DFT results

Crystal; Symmetry; Method; Result
MgCdSn2As4; I-4; r²SCAN+rVV10; "unit cell volume 442.2 Å³; number of formula units Z 2"
K2PdTe2; Immm, orthorhombic; r²SCAN+rVV10; "unit cell volume 319.1 Å³; number of atoms in the cell 10"